NiFe2W (space group I-4m2) | DFT-r2SCAN | interband imaginary permittivity ε″ at 0.5 eV 43 | interband imaginary permittivity ε″ at 0.75 eV 38 | interband imaginary permittivity ε″ at 1 eV 33 | interband imaginary permittivity ε″ at 1.25 eV 33 | interband imaginary permittivity ε″ at 1.5 eV 30 | interband imaginary permittivity ε″ at 2 eV 30
Pd8In2Ge (space group Immm) | DFT-r2SCAN | interband imaginary permittivity ε″ at 0.5 eV 93 | interband imaginary permittivity ε″ at 0.75 eV 51 | interband imaginary permittivity ε″ at 1 eV 31 | interband imaginary permittivity ε″ at 1.25 eV 25 | interband imaginary permittivity ε″ at 1.5 eV 23 | interband imaginary permittivity ε″ at 2 eV 16